DFT results

With r2SCAN meta-GGA, we obtain for RaPdSe2O6 (space group C2/c, monoclinic) a volume of 18.0 A^3/atom.
Calculations on Ba3YFe2O9 (space group P3m1) with r2SCAN+U yield a saturation magnetic polarisation Js of 0.22 T.